DFT results

LaTa3O9 in C2/m
functional: r²SCAN
cell volume V: 732.2 Å³
number of atoms in the cell: 52
volume per atom: 14.08 Å³

Sc3Pd2Pt in P4/mmm
functional: r²SCAN
unit cell volume: 106.9 Å³
number of formula units Z: 1

BaSbO3 in R-3
functional: HSE06
conventional cell volume (hexagonal axes, 30 atoms): 455.1 Å³

MgInGaTe4 in I-4
functional: HSE06
unit cell volume: 477.5 Å³
number of atoms in the cell: 14

SiO2 in Ima2
functional: r²SCAN
volume of the unit cell: 429.1 Å³
number of atoms in the cell: 24

CsHgAlTe3 in P21/c
functional: r²SCAN
cell volume V (24 atoms): 1001 Å³

IrP2 in C2/c
functional: r²SCAN
unit cell volume (48 atoms): 734.4 Å³
volume per atom: 15.30 Å³

Ni3AlSi2 in P6/mmm
functional: r²SCAN
unit cell volume: 76.98 Å³
number of formula units Z: 1
volume per atom: 12.83 Å³

TiNb2 in P-3m1
functional: r²SCAN
unit cell volume: 53.04 Å³
number of formula units Z: 1

TaSiP in P4/nmm
functional: SevenNet-l3i5 (machine-learned potential)
unit cell volume (Z = 2): 92.10 Å³
volume per atom: 15.35 Å³

GaGe in Cm
functional: HSE06
unit-cell volume: 169.8 Å³
number of atoms in the cell: 8
volume per atom: 21.22 Å³

LiInO2 in P-6m2
functional: LDA
cell volume V: 47.31 Å³
number of atoms in the cell: 4
volume per atom: 11.83 Å³

ZrNbSe3Te in Pm
functional: BEEF-vdW
conventional cell volume: 314.9 Å³
number of atoms in the cell: 12

AgCu3Pt2 in P3m1
functional: r²SCAN-L
conventional cell volume (Z = 1): 85.39 Å³

K2InGaH4 in Amm2
functional: r²SCAN
cell volume V: 317.6 Å³
number of formula units Z: 2
volume per atom: 19.85 Å³

Mo3WGe8 in Immm
functional: PET-OMAD-S (machine-learned potential)
volume of the conventional unit cell: 355.8 Å³
number of formula units Z: 2